At the DFT-r2SCAN level, Pd6InSb [P-6m2] shows a nearest neighbours (Pd–Pd) of 2.82 Å, a nearest neighbours (Pd–Sb) of 2.82 Å and a nearest neighbours (Pd–In) of 2.83 Å.

At the DFT-r2SCAN level, LaZn5 [P6/mmm] shows a nearest neighbours (Zn–Zn) of 2.62 Å and a nearest neighbours (La–Zn) of 3.13 Å.